Simulation summary

According to r2SCAN meta-GGA, In<sub>3</sub>Ag<sub>2</sub>Y<sub>3</sub> (P-62m) has an Y 4d partial density of states at the Fermi level per eV per Y atom of 0.79, an Ag 4d partial density of states at the Fermi level per eV per Ag atom of 0.054, an In 5s partial density of states at the Fermi level per eV per In atom of 0.038 and an In 5p partial density of states at the Fermi level per eV per In atom of 0.40.
According to r2SCAN meta-GGA, Pd<sub>7</sub>Te<sub>4</sub> (P2<sub>1</sub>2<sub>1</sub>2) has a Pd 4d partial density of states at the Fermi level per eV per Pd atom of 0.35, a Te 5s partial density of states at the Fermi level per eV per Te atom of 0.037 and a Te 5p partial density of states at the Fermi level per eV per Te atom of 0.47.
At the r2SCAN meta-GGA level, BiMo6Se8 (R-3) shows a Bi 6s partial density of states at the Fermi level per eV per Bi atom of 0.006, a Bi 6p partial density of states at the Fermi level per eV per Bi atom of 0.33, a Mo 4d partial density of states at the Fermi level per eV per Mo atom of 0.75 and a Se 4p partial density of states at the Fermi level per eV per Se atom of 0.24.
According to r2SCAN+rVV10, Sr3Sc2Bi4 (C2/m) has a Sr 4d partial density of states at the Fermi level per eV per Sr atom of 0.20, a Sc 3d partial density of states at the Fermi level per eV per Sc atom of 1.25, a Bi 6s partial density of states at the Fermi level per eV per Bi atom of 0.006 and a Bi 6p partial density of states at the Fermi level per eV per Bi atom of 0.15.
According to r2SCAN meta-GGA, ZrCo2Ga3 (P6/mmm) has a Zr 4d partial density of states at the Fermi level per eV per Zr atom of 0.35, a Co 3d partial density of states at the Fermi level per eV per Co atom of 0.65, a Ga 4s partial density of states at the Fermi level per eV per Ga atom of 0.002 and a Ga 4p partial density of states at the Fermi level per eV per Ga atom of 0.11.
At the r2SCAN meta-GGA level, PdRhFe (I4mm) shows a Fe 3d partial density of states at the Fermi level per eV per Fe atom of 0.45, a Rh 4d partial density of states at the Fermi level per eV per Rh atom of 0.63 and a Pd 4d partial density of states at the Fermi level per eV per Pd atom of 0.30.
At the r2SCAN meta-GGA level, SnSc<sub>6</sub>As<sub>2</sub>Te<sub>3</sub> (C2/m) shows a Sc 3d partial density of states at the Fermi level per eV per Sc atom of 0.74, a Sn 5s partial density of states at the Fermi level per eV per Sn atom of 0.004, a Sn 5p partial density of states at the Fermi level per eV per Sn atom of 0.17, an As 4s partial density of states at the Fermi level per eV per As atom of 0.003, an As 4p partial density of states at the Fermi level per eV per As atom of 0.046 and a Te 5s partial density of states at the Fermi level per eV per Te atom of 0.002.
According to r2SCAN meta-GGA, Sr2Ag3InSn4 (P-4m2) has a Sr 4d partial density of states at the Fermi level per eV per Sr atom of 0.21, an Ag 4d partial density of states at the Fermi level per eV per Ag atom of 0.053, an In 5s partial density of states at the Fermi level per eV per In atom of 0.028, an In 5p partial density of states at the Fermi level per eV per In atom of 0.061, a Sn 5s partial density of states at the Fermi level per eV per Sn atom of 0.040 and a Sn 5p partial density of states at the Fermi level per eV per Sn atom of 0.34.